1. Sn2CdBeP4 (space group I-4), at T = 300 K: DFT-r2SCAN a-axis lattice thermal conductivity of a single 100 nm grain 6.0 W/mK, lattice thermal conductivity κ_L of an individual 100 nm crystallite along the b axis 6.0 W/mK, phonon thermal conductivity in the c direction inside one 100 nm grain 4.6 W/mK